crystal, symmetry, method, result
monoclinic PtTaNbS4Se2, Cm, HSE06+D3(BJ), volume of the unit cell 338.1 Å³; number of formula units Z 2
monoclinic Cd2HgSe2Te, Cm, vdW-DF-C09, volume of the unit cell (24 atoms) 719.6 Å³
K2Ge2O5, Cc, r2SCAN+rVV10, volume of the unit cell (Z = 12) 1756 Å³
vacancy-ordered double perovskite Cs2TeI6, -, optB86b-vdW, volume of the unit cell 1587 Å³; number of formula units Z 4; volume per atom 44.08 Å³
tetragonal Ba2Mg4Sn3Sb, P-4m2, DFT (r2SCAN), volume of the unit cell (10 atoms) 294.5 Å³; volume per atom 29.45 Å³
GaSbSe4, P-42c, PET-OMat-S+D3(BJ) (machine-learned potential), volume of the unit cell 371.5 Å³; number of atoms in the cell 12
orthorhombic AsH, Ama2, HSE06+D3(BJ), volume of the unit cell (8 atoms) 121.2 Å³
triclinic C10H4CuN5O2, P-1, r2SCAN+rVV10, volume of the unit cell (44 atoms) 503.8 Å³
monoclinic Ba2LaLuAl2O8, P2_1, DFT (r2SCAN), volume of the unit cell 398.2 Å³; number of atoms in the cell 28
orthorhombic MnGa2Si3, Cmmm, DFT (r2SCAN), volume of the unit cell 2582 Å³; number of formula units Z 24; volume per atom 17.93 Å³
Ir2As2TeSe, P21, DFT (r2SCAN), volume of the unit cell (12 atoms) 226.8 Å³
ZrRuAl2, F-43m, PET-MAD-S 1.6 (machine-learned potential), volume of the unit cell (Z = 4) 255.6 Å³
orthorhombic ZnPbPSb, Pmm2, DFT (PBEsol), volume of the unit cell 111.1 Å³; number of formula units Z 1
orthorhombic Nb6WMo, Amm2, DFT (r2SCAN), volume of the unit cell 277.6 Å³; number of formula units Z 2
BaPtAl6, Imm2, DFT (r2SCAN), volume of the unit cell 323.0 Å³; number of atoms in the cell 16; volume per atom 20.19 Å³
Hf2SnN4, Fd-3m, r2SCAN+rVV10, volume of the unit cell (56 atoms) 737.0 Å³; volume per atom 13.16 Å³